Cu(Mg) in Li4Ca2MgSi2N6 (C2/m) was studied in r2SCAN with HSE06 band edges, where its E_ZPL (hole capture, initial charge -1) equals 2.49 eV, its relaxation energy E_rel (hole capture, initial charge -1) equals 1.01 eV, its average phonon energy for hole capture in charge state -1 equals 50 meV, its S (Huang–Rhys, lower bound) for h⁺ capture at q = -1 equals 20.2, its classical nonradiative hole-trapping barrier (defect charge -1 before capture) equals 0.54 eV and its luminescence band maximum for radiative capture of a hole by the defect with charge -1 equals 1.48 eV.
Within HSE06, Te(i) in ordered CdTe0.875Se0.125 (F-43m) is found to have a zero-phonon line energy E_ZPL for capture of an electron by the defect with charge +1 of 1.14 eV, an E_rel (e⁻ capture at q = +1) of 0.28 eV, an average phonon energy ⟨ħω⟩ for electron trapping at a defect of charge +1 of 17 meV, a classical barrier for nonradiative electron capture in the +1 charge state of 0.67 eV, an emission peak energy for radiative electron capture in charge state +1 of 0.86 eV and a spectral width of the emission at room temperature (e⁻ capture, initial q = +1) of 0.29 eV.
Within r2SCAN with HSE06 band edges, Fe(Mg) in ilmenite-type MgGeO3 is found to have an E_ZPL (hole capture, initial charge 0) of 3.48 eV, a relaxation energy E_rel (hole capture, initial charge 0) of 0.88 eV, an average phonon energy for hole capture in charge state 0 of 78 meV, a S (Huang–Rhys, lower bound) for h⁺ capture at q = 0 of 11.2, a classical nonradiative hole-trapping barrier (defect charge 0 before capture) of 1.94 eV and a luminescence band maximum for radiative capture of a hole by the defect with charge 0 of 2.61 eV.
Within r2SCAN+rVV10 with HSE06 band edges, N on Te's site in BaTe3 (P-421m) (site 4e at 0.2 0.7 0.5) is found to have a zero-phonon line energy E_ZPL for capture of an electron by the defect with charge 0 of 0.84 eV, an E_rel (e⁻ capture at q = 0) of 0.20 eV, an average phonon energy ⟨ħω⟩ for electron trapping at a defect of charge 0 of 39 meV, a classical barrier for nonradiative electron capture in the 0 charge state of 0.50 eV, an emission peak energy for radiative electron capture in charge state 0 of 0.64 eV and a spectral width of the emission at room temperature (e⁻ capture, initial q = 0) of 0.26 eV.
V(S) in ordered W0.75Mo0.25S2 (P-6m2) (2h site at (1/3, 2/3, 0.44)) was studied in r2SCAN+rVV10 with HSE06 band edges, where its E_ZPL (hole capture, initial charge -1) equals 0.82 eV, its relaxation energy E_rel (hole capture, initial charge -1) equals 0.06 eV, its luminescence band maximum for radiative capture of a hole by the defect with charge -1 equals 0.76 eV and its emission bandwidth at room temperature for hole capture by a center of charge -1 equals 0.13 eV.
Zr on Pr's site in Pr2MoB2O9 (P-1) (site 2i at 0.34 0.29 0.95) was studied in r2SCAN with HSE06 band edges (remark: further charges may be stable), where its E_ZPL (hole capture, initial charge 0) equals 3.32 eV, its relaxation energy E_rel (hole capture, initial charge 0) equals 1.17 eV, its average phonon energy for hole capture in charge state 0 equals 73 meV, its classical nonradiative hole-trapping barrier (defect charge 0 before capture) equals 0.99 eV, its luminescence band maximum for radiative capture of a hole by the defect with charge 0 equals 2.15 eV and its emission bandwidth at room temperature for hole capture by a center of charge 0 equals 0.73 eV.
As(In) in ordered InAs0.75P0.25 (Pmm2) (at (0, 0, 0), Wyckoff 1a) was studied in r2SCAN+rVV10 with HSE06 band edges (remark: further charges may be stable), where its E_ZPL (hole capture, initial charge +1) equals 0.34 eV, its relaxation energy E_rel (hole capture, initial charge +1) equals 0.14 eV, its average phonon energy for hole capture in charge state +1 equals 22 meV, its S (Huang–Rhys, lower bound) for h⁺ capture at q = +1 equals 6.3 and its classical nonradiative hole-trapping barrier (defect charge +1 before capture) equals 0.07 eV.
Within r2SCAN with HSE06 band edges, Sr(i) in SrB2S4 (P2_1/c) (remark: further charges may be stable) is found to have an E_ZPL (hole capture, initial charge +1) of 2.47 eV, a relaxation energy E_rel (hole capture, initial charge +1) of 0.25 eV, an average phonon energy for hole capture in charge state +1 of 44 meV, a classical nonradiative hole-trapping barrier (defect charge +1 before capture) of 4.93 eV, a luminescence band maximum for radiative capture of a hole by the defect with charge +1 of 2.22 eV and an emission bandwidth at room temperature for hole capture by a center of charge +1 of 0.30 eV.
Within r2SCAN with HSE06 band edges, Be on B's site in Zn4B6O13 (I-43m) (remark: further charges may be stable) is found to have a zero-phonon line energy E_ZPL for capture of an electron by the defect with charge 0 of 3.74 eV, an E_rel (e⁻ capture at q = 0) of 1.01 eV, an average phonon energy ⟨ħω⟩ for electron trapping at a defect of charge 0 of 105 meV, a lower-bound estimate of the Huang–Rhys parameter S for electron trapping in charge state 0 of 9.6, a classical barrier for nonradiative electron capture in the 0 charge state of 1.85 eV and an emission peak energy for radiative electron capture in charge state 0 of 2.73 eV.
Sb on Sn's site in AgCuCdSnSe4 (I-4) was studied in r2SCAN+rVV10 with HSE06 band edges, where its E_ZPL (hole capture, initial charge 0) equals 0.45 eV, its relaxation energy E_rel (hole capture, initial charge 0) equals 0.13 eV, its average phonon energy for hole capture in charge state 0 equals 18 meV, its S (Huang–Rhys, lower bound) for h⁺ capture at q = 0 equals 7.4, its classical nonradiative hole-trapping barrier (defect charge 0 before capture) equals 0.19 eV and its luminescence band maximum for radiative capture of a hole by the defect with charge 0 equals 0.32 eV.
Ga(Ta) in B-Ta2O5 was studied in HSE06 (remark: further charges may be stable), where its zero-phonon line energy E_ZPL for capture of an electron by the defect with charge -1 equals 3.42 eV, its E_rel (e⁻ capture at q = -1) equals 1.79 eV, its average phonon energy ⟨ħω⟩ for electron trapping at a defect of charge -1 equals 50 meV, its lower-bound estimate of the Huang–Rhys parameter S for electron trapping in charge state -1 equals 35.5, its classical barrier for nonradiative electron capture in the -1 charge state equals 0.37 eV and its emission peak energy for radiative electron capture in charge state -1 equals 1.63 eV.
Within r2SCAN+rVV10 with HSE06 band edges, Li(Be) in SiS2-type BeI2 (remark: further charges may be stable) is found to have a zero-phonon line energy E_ZPL for capture of an electron by the defect with charge 0 of 3.51 eV, an E_rel (e⁻ capture at q = 0) of 0.71 eV, an average phonon energy ⟨ħω⟩ for electron trapping at a defect of charge 0 of 29 meV, a classical barrier for nonradiative electron capture in the 0 charge state of 2.76 eV, an emission peak energy for radiative electron capture in charge state 0 of 2.80 eV and a spectral width of the emission at room temperature (e⁻ capture, initial q = 0) of 0.47 eV.
Within r2SCAN with HSE06 band edges, V(Ho) in huntite-type HoAl3(BO3)4 is found to have a zero-phonon line energy E_ZPL for capture of an electron by the defect with charge -2 of 4.74 eV, an E_rel (e⁻ capture at q = -2) of 1.31 eV, an average phonon energy ⟨ħω⟩ for electron trapping at a defect of charge -2 of 109 meV, a lower-bound estimate of the Huang–Rhys parameter S for electron trapping in charge state -2 of 12.0, a classical barrier for nonradiative electron capture in the -2 charge state of 2.26 eV and an emission peak energy for radiative electron capture in charge state -2 of 3.44 eV.
Within r2SCAN with HSE06 band edges, Cl(O) in P4ON6 (Pnnm) is found to have a zero-phonon line energy E_ZPL for capture of an electron by the defect with charge 0 of 3.10 eV, an E_rel (e⁻ capture at q = 0) of 1.38 eV, an average phonon energy ⟨ħω⟩ for electron trapping at a defect of charge 0 of 90 meV, a lower-bound estimate of the Huang–Rhys parameter S for electron trapping in charge state 0 of 15.4, a classical barrier for nonradiative electron capture in the 0 charge state of 0.54 eV and an emission peak energy for radiative electron capture in charge state 0 of 1.72 eV.
V(Mg) in dolomite-type MgSn(BO3)2 was studied in r2SCAN with HSE06 band edges (remark: further charges may be stable), where its zero-phonon line energy E_ZPL for capture of an electron by the defect with charge -1 equals 3.59 eV, its E_rel (e⁻ capture at q = -1) equals 1.29 eV, its average phonon energy ⟨ħω⟩ for electron trapping at a defect of charge -1 equals 93 meV, its lower-bound estimate of the Huang–Rhys parameter S for electron trapping in charge state -1 equals 13.8, its classical barrier for nonradiative electron capture in the -1 charge state equals 1.03 eV and its emission peak energy for radiative electron capture in charge state -1 equals 2.31 eV.
Within r2SCAN with HSE06 band edges, V(Pb) in Pb4O(BO3)(PO4) (P2_1/c) (Wyckoff 4e, x = 0.27, y = 0.51, z = 0.77) (remark: further charges may be stable) is found to have an E_ZPL (hole capture, initial charge -3) of 3.69 eV, a relaxation energy E_rel (hole capture, initial charge -3) of 1.37 eV, an average phonon energy for hole capture in charge state -3 of 28 meV, a classical nonradiative hole-trapping barrier (defect charge -3 before capture) of 0.98 eV, a luminescence band maximum for radiative capture of a hole by the defect with charge -3 of 2.32 eV and an emission bandwidth at room temperature for hole capture by a center of charge -3 of 0.66 eV.
Within r2SCAN with HSE06 band edges, interstitial F in ZnPtF6 (R-3) (remark: further charges may be stable) is found to have a zero-phonon line energy E_ZPL for capture of an electron by the defect with charge 0 of 1.90 eV, an E_rel (e⁻ capture at q = 0) of 0.87 eV, an average phonon energy ⟨ħω⟩ for electron trapping at a defect of charge 0 of 49 meV, a lower-bound estimate of the Huang–Rhys parameter S for electron trapping in charge state 0 of 17.6, a classical barrier for nonradiative electron capture in the 0 charge state of 0.30 eV and an emission peak energy for radiative electron capture in charge state 0 of 1.03 eV.
Within r2SCAN with HSE06 band edges, O(i) in WO3 (P2_1/c) is found to have a zero-phonon line energy E_ZPL for capture of an electron by the defect with charge +1 of 1.58 eV, an E_rel (e⁻ capture at q = +1) of 1.57 eV, an average phonon energy ⟨ħω⟩ for electron trapping at a defect of charge +1 of 72 meV and a classical barrier for nonradiative electron capture in the +1 charge state of 0.00 eV.
Within r2SCAN with HSE06 band edges, Cu on Mg's site in MgP2O6 (C2/c) (site 4c at 0.25 0.25 0) is found to have an E_ZPL (hole capture, initial charge -1) of 4.63 eV, a relaxation energy E_rel (hole capture, initial charge -1) of 1.04 eV, an average phonon energy for hole capture in charge state -1 of 87 meV, a S (Huang–Rhys, lower bound) for h⁺ capture at q = -1 of 11.9, a classical nonradiative hole-trapping barrier (defect charge -1 before capture) of 3.11 eV and a luminescence band maximum for radiative capture of a hole by the defect with charge -1 of 3.60 eV.
Li(Mg) in MgGeN2 (I-42d) was studied in r2SCAN with HSE06 band edges (remark: further charges may be stable), where its zero-phonon line energy E_ZPL for capture of an electron by the defect with charge 0 equals 2.93 eV, its E_rel (e⁻ capture at q = 0) equals 0.72 eV, its average phonon energy ⟨ħω⟩ for electron trapping at a defect of charge 0 equals 62 meV, its lower-bound estimate of the Huang–Rhys parameter S for electron trapping in charge state 0 equals 11.7, its classical barrier for nonradiative electron capture in the 0 charge state equals 1.70 eV and its emission peak energy for radiative electron capture in charge state 0 equals 2.21 eV.
Within r2SCAN with HSE06 band edges, C on N's site in Li5La5Si4N12 (P-4b2) (site 4g at 0.21 0.71 0) is found to have a zero-phonon line energy E_ZPL for capture of an electron by the defect with charge 0 of 2.01 eV, an E_rel (e⁻ capture at q = 0) of 0.53 eV, an average phonon energy ⟨ħω⟩ for electron trapping at a defect of charge 0 of 78 meV, a lower-bound estimate of the Huang–Rhys parameter S for electron trapping in charge state 0 of 6.8 and an emission peak energy for radiative electron capture in charge state 0 of 1.48 eV.